DFT results

Task: estimate the DFT (r2SCAN) result for Li₂AgBi₃Se₆ [No. 12].
Answer: heat of formation -0.65 eV per atom